MgGa2TeSe6 (C2/c) was studied in r2SCAN+rVV10, where its Ga quadrupolar coupling constant C_Q (absolute value) equals 20.6 MHz, its highest NQR transition frequency for Ga equals 10.6 MHz, its V_zz(Te) equals 15.3 ×10²¹ V/m² and its asymmetry parameter η of the Te EFG tensor equals 0.55.
Within DFT-r2SCAN, the Ca-Ni-Ru-Ga compound CaNiRuGa2 (I-4m2, #119) is found to have a Ni quadrupolar coupling constant C_Q (absolute value) of 5.53 MHz, a highest NQR transition frequency for Ni of 2.76 MHz, a V_zz(Ru) of 5.05 ×10²¹ V/m², an asymmetry parameter η of the Ru EFG tensor of 0.00, a Ru quadrupolar coupling constant C_Q (absolute value) of 56.1 MHz and a highest NQR transition frequency for Ru of 16.8 MHz.
the calcium cobalt copper nitride Ca2CoCuN (P4/mmm, #123) was studied in DFT-r2SCAN, where its Co quadrupolar coupling constant C_Q (absolute value) equals 5.84 MHz, its highest NQR transition frequency for Co equals 1.25 MHz, its V_zz(Cu) equals -1.21 ×10²¹ V/m², its asymmetry parameter η of the Cu EFG tensor equals 0.00, its Cu quadrupolar coupling constant C_Q (absolute value) equals 6.45 MHz and its highest NQR transition frequency for Cu equals 3.23 MHz.
Within DFT-r2SCAN, the Sr-Au-In compound SrAu2In (P63/mmc, #194) is found to have an In quadrupolar coupling constant C_Q (absolute value) of 278 MHz and a highest NQR transition frequency for In of 46.4 MHz.
the nickel copper boride Ni5CuB2 (Immm, #71) was studied in DFT-r2SCAN, where its B quadrupolar coupling constant C_Q (absolute value) equals 0.151 MHz and its highest NQR transition frequency for B equals 0.084 MHz.
the calcium lanthanum rhodium arsenide CaLaRh5As2 (P4/mmm, #123) was studied in DFT-r2SCAN, where its La quadrupolar coupling constant C_Q (absolute value) equals 29.9 MHz, its highest NQR transition frequency for La equals 6.40 MHz, its V_zz(As) equals 13.8 ×10²¹ V/m², its asymmetry parameter η of the As EFG tensor equals 0.00, its As quadrupolar coupling constant C_Q (absolute value) equals 104 MHz and its highest NQR transition frequency for As equals 51.8 MHz.
Within DFT-r2SCAN, Ba2CaPt (Pnna) is found to have a Ca quadrupolar coupling constant C_Q (absolute value) of 3.52 MHz and a highest NQR transition frequency for Ca of 0.753 MHz.
the Co-Mn-Al compound Co2MnAl (P4/mmm, #123) was studied in DFT-r2SCAN, where its Mn quadrupolar coupling constant C_Q (absolute value) equals 4.48 MHz, its highest NQR transition frequency for Mn equals 1.34 MHz, its V_zz(Al) equals 0.69 ×10²¹ V/m², its asymmetry parameter η of the Al EFG tensor equals 0.00, its Al quadrupolar coupling constant C_Q (absolute value) equals 2.43 MHz and its highest NQR transition frequency for Al equals 0.729 MHz.
Within DFT-r2SCAN, the niobium vanadium germanide NbVGe4 (C2/m, #12) is found to have a V quadrupolar coupling constant C_Q (absolute value) of 1.74 MHz and a highest NQR transition frequency for V of 0.336 MHz.
Within DFT-r2SCAN, the thorium osmium boride ThOs2B2 (Fddd, #70) is found to have a B quadrupolar coupling constant C_Q (absolute value) of 1.16 MHz and a highest NQR transition frequency for B of 0.649 MHz.
Within r2SCAN+U, Ca2CoPoO6 (P21/c) is found to have a Co quadrupolar coupling constant C_Q (absolute value) of 89.2 MHz, a highest NQR transition frequency for Co of 18.9 MHz, a V_zz(Po) of -4.46 ×10²¹ V/m² and an asymmetry parameter η of the Po EFG tensor of 0.30.
Within DFT-r2SCAN, the neptunium manganese germanide NpMn2Ge2 (I4/mmm, #139) is found to have a Ge quadrupolar coupling constant C_Q (absolute value) of 37.4 MHz and a highest NQR transition frequency for Ge of 6.22 MHz.
the rubidium potassium cerium fluoride Rb2KCeF6 (P21/c, #14) was studied in r2SCAN+U, where its K quadrupolar coupling constant C_Q (absolute value) equals 1.15 MHz and its highest NQR transition frequency for K equals 0.581 MHz.
the thallium silver gallium fluoride TlAg2GaF6 (R-3, #148) was studied in DFT-r2SCAN, where its Ga quadrupolar coupling constant C_Q (absolute value) equals 0.532 MHz, its highest NQR transition frequency for Ga equals 0.266 MHz, its V_zz(F) equals 8.29 ×10²¹ V/m² and its asymmetry parameter η of the F EFG tensor equals 0.33.
Within r2SCAN+U, Ni2ZnSbO6 (R3, #146) is found to have a Sb quadrupolar coupling constant C_Q (absolute value) of 68.5 MHz and a highest NQR transition frequency for Sb of 20.0 MHz.
Within r2SCAN+rVV10, InBa2SbTe5 (Pnma, #62) is found to have a Sb quadrupolar coupling constant C_Q (absolute value) of 111 MHz and a highest NQR transition frequency for Sb of 33.1 MHz.
Within DFT-r2SCAN, the Ti-Nb-Sn compound TiNb2Sn (P4/mmm, #123) is found to have a Nb quadrupolar coupling constant C_Q (absolute value) of 40.0 MHz, a highest NQR transition frequency for Nb of 6.22 MHz, a V_zz(Sn) of -0.35 ×10²¹ V/m² and an asymmetry parameter η of the Sn EFG tensor of 0.00.
Within DFT-r2SCAN, ErVO4 (I41/a) is found to have an O quadrupolar coupling constant C_Q (absolute value) of 1.94 MHz and a highest NQR transition frequency for O of 0.553 MHz.
Within r2SCAN+rVV10, Rb5Cs2O2Br3 (I4/mmm, #139) is found to have an O quadrupolar coupling constant C_Q (absolute value) of 0.095 MHz and a highest NQR transition frequency for O of 0.028 MHz.
Within DFT-r2SCAN, the thorium molybdenum boride ThMoB4 (Cmmm, #65) is found to have a Mo quadrupolar coupling constant C_Q (absolute value) of 1.25 MHz and a highest NQR transition frequency for Mo of 0.375 MHz.
Within r2SCAN+rVV10, the cesium hafnium sulfide Cs4HfS4 (I-42m, #121) is found to have a Hf quadrupolar coupling constant C_Q (absolute value) of 126 MHz, a highest NQR transition frequency for Hf of 27.1 MHz, a V_zz(S) of -0.22 ×10²¹ V/m², an asymmetry parameter η of the S EFG tensor of 0.37, a S quadrupolar coupling constant C_Q (absolute value) of 0.372 MHz and a highest NQR transition frequency for S of 0.190 MHz.
Within DFT-r2SCAN, SrTaNbIr2 (I-4m2) is found to have a Ta quadrupolar coupling constant C_Q (absolute value) of 2098 MHz, a highest NQR transition frequency for Ta of 450 MHz, a V_zz(Nb) of 10.7 ×10²¹ V/m², an asymmetry parameter η of the Nb EFG tensor of 0.00, a Nb quadrupolar coupling constant C_Q (absolute value) of 82.4 MHz and a highest NQR transition frequency for Nb of 13.7 MHz.
GaBaON (Pca21, #29) was studied in DFT-r2SCAN, where its Ga quadrupolar coupling constant C_Q (absolute value) equals 21.4 MHz, its highest NQR transition frequency for Ga equals 12.2 MHz, its V_zz(O) equals 3.95 ×10²¹ V/m², its asymmetry parameter η of the O EFG tensor equals 0.49, its O quadrupolar coupling constant C_Q (absolute value) equals 2.45 MHz and its highest NQR transition frequency for O equals 0.703 MHz.
Within DFT-r2SCAN, the samarium palladium germanide SmPd2Ge (Pnma, #62) is found to have a Ge quadrupolar coupling constant C_Q (absolute value) of 24.0 MHz and a highest NQR transition frequency for Ge of 3.74 MHz.
Within DFT-r2SCAN, La2NiRh3Ga4 (P-4m2) is found to have a Ni quadrupolar coupling constant C_Q (absolute value) of 1.51 MHz and a highest NQR transition frequency for Ni of 0.755 MHz.
Within DFT-r2SCAN, Na2LaCO7P (P21/m, #11) is found to have a La quadrupolar coupling constant C_Q (absolute value) of 24.3 MHz, a highest NQR transition frequency for La of 4.78 MHz, a V_zz(C) of 3.21 ×10²¹ V/m², an asymmetry parameter η of the C EFG tensor of 0.27, a V_zz(P) of -1.64 ×10²¹ V/m² and an asymmetry parameter η of the P EFG tensor of 0.73.
the calcium manganese carbide CaMn2C2 (I4/mmm, #139) was studied in DFT-r2SCAN, where its Mn quadrupolar coupling constant C_Q (absolute value) equals 47.3 MHz, its highest NQR transition frequency for Mn equals 14.2 MHz, its V_zz(C) equals 0.91 ×10²¹ V/m² and its asymmetry parameter η of the C EFG tensor equals 0.00.
Within DFT-r2SCAN, the lithium barium rhodium arsenide LiBaRh2As2 (P-3m1, #164) is found to have a Ba quadrupolar coupling constant C_Q (absolute value) of 31.7 MHz, a highest NQR transition frequency for Ba of 15.9 MHz, a V_zz(Rh) of 4.78 ×10²¹ V/m², an asymmetry parameter η of the Rh EFG tensor of 0.00, a V_zz(As) of -4.82 ×10²¹ V/m² and an asymmetry parameter η of the As EFG tensor of 0.00.
Within DFT-r2SCAN, the strontium zinc fluoride SrZnF4 (I41/a, #88) is found to have a Zn quadrupolar coupling constant C_Q (absolute value) of 8.17 MHz, a highest NQR transition frequency for Zn of 2.45 MHz, a V_zz(F) of 7.08 ×10²¹ V/m² and an asymmetry parameter η of the F EFG tensor of 0.15.
Within DFT-r2SCAN, the Pt-Cu-In compound Pt2CuIn (P4/mmm, #123) is found to have an In quadrupolar coupling constant C_Q (absolute value) of 66.8 MHz and a highest NQR transition frequency for In of 11.1 MHz.
Sc4GeSbTe2 (P2/m, #10) was studied in DFT-r2SCAN, where its Sb quadrupolar coupling constant C_Q (absolute value) equals 9.73 MHz and its highest NQR transition frequency for Sb equals 2.78 MHz.
the scandium zirconium nickel silicide ScZr2Ni4Si4 (Immm, #71) was studied in DFT-r2SCAN, where its Zr quadrupolar coupling constant C_Q (absolute value) equals 19.3 MHz, its highest NQR transition frequency for Zr equals 5.21 MHz, its V_zz(Ni) equals -1.95 ×10²¹ V/m², its asymmetry parameter η of the Ni EFG tensor equals 0.77, its Ni quadrupolar coupling constant C_Q (absolute value) equals 7.64 MHz and its highest NQR transition frequency for Ni equals 4.19 MHz.